Simulation summary

Compound  Space group  Theory  Result
Mo2O3  #167  r2SCANh  unit cell volume (hexagonal axes) 321.0 Å³; number of atoms in the cell 30
Nb2Ni3Al  P63/mmc  r²SCAN  unit cell volume 160.2 Å³; number of atoms in the cell 12
SrZn2Ge2  #139  r²SCAN  unit cell volume 202.6 Å³; number of atoms in the cell 10; volume per atom 20.26 Å³
LiNd2Si2  #127  r²SCAN  unit cell volume (10 atoms) 239.1 Å³
KAgCl2  #123  PBEsol  unit cell volume 97.17 Å³; number of atoms in the cell 4
ordered Ge0.9Si0.1  #119  PET-OMAD-S (machine-learned potential)  unit cell volume (20 atoms) 449.2 Å³; volume per atom 22.46 Å³
TiCo2Al  #123  r²SCAN  unit cell volume (4 atoms) 49.09 Å³; volume per atom 12.27 Å³
Pb2ZrS4  #55  r2SCAN+rVV10  unit cell volume (14 atoms) 345.9 Å³